Si<sub>i</sub> in orthorhombic beryllium silicon nitride in Pna2<sub>1</sub> was studied in r2SCAN with HSE06 band edges (remark: further charges may be stable), where its acceptor ionization energy (0/-) equals 5.36 eV and its (0/-) defect level below the bottom of the conduction band equals 1.14 eV.
Within PET-MAD-S 1.6 (machine-learned potential), Ag<sub>8</sub>In<sub>3</sub>Sb in R3m is found to have an average volume per atom of 20 Å3/atom.
ZrIrCuIn in F-43m was studied in DFT-r2SCAN (remark: metallic, and in good metals electrons carry most of the heat), where its bulk-to-shear modulus ratio equals 3.66, its longitudinal acoustic velocity equals 4.48 km s⁻¹, its S-wave velocity V<sub>S</sub> equals 2.01 km s⁻¹, its average speed of sound equals 2.26 km s⁻¹, its Debye temperature equals 262 K and its minimum lattice thermal conductivity κ<sub>min</sub> equals 0.72 W/(m K).
CoNi2Ga in P4/mmm (-1% uniaxial strain along [001]) was studied in MACE-MPA-0 (machine-learned potential), where its lowest optical phonon frequency at Γ (imaginary shown as negative) equals 149.2 cm^-1.
vacancy-ordered double perovskite Cs<sub>2</sub>CrI<sub>6</sub> was studied in r2SCAN+U+rVV10, where its Fermi-level density of states g(E<sub>F</sub>) in the presence of SOC equals 0.90 per eV per atom.
Li<sub>2</sub>FeBr<sub>4</sub> in Cmmm was studied in r2SCAN+U, where its Fe–Br nearest-neighbor distance equals 2.62 Å and its Li–Br nearest-neighbor distance equals 2.71 Å.
Within r2SCAN+U, cubic lutetium pyrogermanate is found to have a magnetic moment of 0.0 μ_B/atom.
Hf<sub>3</sub>Pt<sub>2</sub>Al<sub>4</sub> in C2/m was studied in DFT-r2SCAN, where its color coordinate L* equals 76, its a* value equals -1, its CIELAB b* (+ yellow, − blue) equals 3 and its C* equals 3.